DFT results

| Crystal | Space group | Functional | Remark | Result | experiment |
|---|---|---|---|---|---|
| CsCr2TiO8 | C2/m, monoclinic | r²SCAN | - | mean field temperature 240 K; Curie Weiss temperature 240 K; magnon bandwidth 379 meV | - |
| Zn2Pt2O7 | Fd-3m | r²SCAN | - | mean field temperature 197 K; Curie Weiss temperature 184 K; magnon bandwidth 406 meV | - |
| Ba2MnSe3 | Cmcm, orthorhombic | r²SCAN | - | mean field temperature 139 K; Curie Weiss temperature -167 K; magnon bandwidth 16 meV; fastest magnon speed 10 km/s; slowest magnon speed 0.83 km/s | Ba2MnSe3 (Pnma): Curie-Weiss temperature -150 K (from data above 300 K, magnetic susceptibility) |
| CaMn(SO4)2 | C2/m, monoclinic | r2SCAN+U | - | mean field temperature 5.8 K; Curie Weiss temperature -5.4 K; magnon bandwidth 0.62 meV; fastest magnon speed 0.47 km/s | - |
| CoIr2Te6 | C2/m, monoclinic | r²SCAN | - | mean field temperature 187 K; Curie Weiss temperature 187 K | - |
| KMnAs | P4/nmm, tetragonal | r²SCAN | - | mean field temperature 1090 K; Curie Weiss temperature -1900 K; magnon bandwidth 122 meV; slowest magnon speed 6.4 km/s | - |
| VRh2Pd | P4/mmm | r²SCAN | - | mean field temperature 227 K | - |
| Mg14ZnFeO16 | Pmmm, orthorhombic | r²SCAN | - | mean field temperature 217 K; Curie Weiss temperature -206 K; magnon bandwidth 29 meV; fastest magnon speed 19 km/s | - |
| HgMnBr3 | C2/m | r2SCAN+U+rVV10 | - | mean field temperature 59 K; Curie Weiss temperature -52 K; magnon bandwidth 6.6 meV; fastest magnon speed 4.7 km/s | - |
| CrS6F2 | C2/m, monoclinic | r2SCAN+rVV10 | - | mean field temperature 30 K; Curie Weiss temperature -30 K; magnon bandwidth 3.9 meV; fastest magnon speed 2.1 km/s | - |
| NaNiZr2F11 | C2/m, monoclinic | r2SCAN+U | - | mean field temperature 2.1 K; Curie Weiss temperature -2.2 K | - |
| Mg30CoMnO32 | P4/mmm, tetragonal | r²SCAN | - | mean field temperature 178 K; Curie Weiss temperature -150 K; magnon bandwidth 32 meV | - |
| K2CrH5 | P4/mmm, tetragonal | r²SCAN | - | mean field temperature 228 K; Curie Weiss temperature -251 K; magnon bandwidth 37 meV; fastest magnon speed 20 km/s | - |
| RhPd2Ag | R-3m | r²SCAN | - | mean field temperature 758 K; Curie Weiss temperature 710 K; magnon bandwidth 862 meV | - |
| V6AlP | Pm-3, cubic | r²SCAN | - | mean field temperature 17 K; Curie Weiss temperature 17 K; magnon bandwidth 79 meV | - |
| CoRu4Al5 | P4/mmm, tetragonal | r²SCAN | The state that began with all its spins parallel has moments of quite other sizes, and lies 15 meV per spin above this order in r2SCAN, which is far less than in the model. So its spins don't follow the model, and none of these values can be relied on | mean field temperature 115 K; magnon bandwidth 215 meV; fastest magnon speed 90 km/s | - |